Calculated properties

Mg7NiSi4O16 (space group P-1, #2); r²SCAN+U shifted to the HSE06 gap; static index of refraction (electronic only) 1.65; ion-clamped dielectric constant 2.72; index of refraction at 589 nm 1.66; long-wavelength birefringence 0.034; birefringence Δn at 589 nm 0.036; V-number 71
MnCo2ZnN (space group P4/mmm, #123); r2SCAN; logarithmic volume derivative of the magnetic moment 1.04; K 178 GPa
La3Pd4Ge4 (space group Immm, #71); r2SCAN; elastic tensor component C44 31.1 GPa; elastic tensor component C55 33.7 GPa; elastic tensor component C66 28.6 GPa
BaSrSiO4 (space group P21/m); HSE06; calculated band-gap energy 6.32 eV
Hf3PdPt2In2Al (space group Amm2, #38); r2SCAN; magnitude of the In quadrupole coupling constant 106 MHz; highest zero-field quadrupole resonance frequency of the In nuclei 16.7 MHz; principal component of the electric field gradient at the aluminum site 0.52 ×10²¹ V/m²; η_Q(Al) 0.12; magnitude of the Al quadrupole coupling constant 1.83 MHz; highest zero-field quadrupole resonance frequency of the Al nuclei 0.548 MHz
Rb2GeBr5Cl (space group I4mm); HSE06; calculated band-gap energy 1.73 eV
chalcopyrite BeSiP2; the study of doping limits (r²SCAN, against HSE06's band edges); p-type pinning energy relative to the VBM 0.00 eV; n-type pinning energy below the CBM -0.364 eV
TaCo3 (space group I4/mmm, #139); BEEF-vdW; DOS within ~0.2 eV of E_F 1.088 states/eV per atom; average v_F 2.525 10⁵ m/s; spin polarisation of the electronic states near the Fermi level -55.41 %; largest local spin magnetic moment μ_spin 1.041 Bohr magnetons
CdZnTe2 (100) [P-4m2] [zincblende (110)] on a KAgO (101) [I4/mmm] substrate; r²SCAN+rVV10; ideal work of separation 0.49 J m⁻²; shortest distance across the interface 1.89 Å; interface dipole potential 1.60 eV
ordered HfZrCSe0.5S0.5 (space group P3m1, #156), P3m1 order with 37% unlike pairs; PET-OMat-S (machine-learned potential); cell volume per atom 15.8 Å³/atom
SrAu2O4 (space group I41/a, #88), strontium self-interstitial (Sr_i), in equilibrium with the phases into which the crystal would decompose; r²SCAN with HSE06 band edges (remark: further charges may be stable); E_f(q = +2, E_F = E_VBM) 1.94 eV; E_f(q = +1, E_F = E_VBM) 4.21 eV
cubic lithium zinc antimonide; r²SCAN with spin–orbit coupling (remark: The undoped crystal's own electrons and holes change the coefficient by 10 μV/K or more up to 10¹⁸ per cm³ at 900 K, and the second set's often at heavier doping and lower temperature too. Those values hang on the gap, and on giving electrons and holes the same relaxation time. r2SCAN usually makes a gap too narrow. HSE06 gives these bands a gap of 1.17 eV); undoped Seebeck coefficient at 600 K -14 μV K⁻¹; undoped Seebeck coefficient at 900 K -47 μV K⁻¹